According to DFT-r2SCAN, BaCu2S2 [I4/mmm] has a shear modulus of 32 GPa and a Young's modulus of 84 GPa.

At the DFT-r2SCAN level, Cu7Ag [Pmmm] shows a shear modulus of 46 GPa and a Young's modulus of 125 GPa.

At the DFT-r2SCAN level, tetragonal LaZn2InAl [I-4m2, no. 119] shows a shear modulus of 49.8 GPa, a Young's modulus of 122 GPa, a Poisson ratio of 0.23, a density of 6.46 g/cm³, a hydrostatic bulk modulus of 75.1 GPa and a universal anisotropy index of 0.33.

According to DFT-r2SCAN, cubic Nb12RhGe3 [Fm-3, no. 202] has a shear modulus of 85 GPa and a Young's modulus of 222 GPa.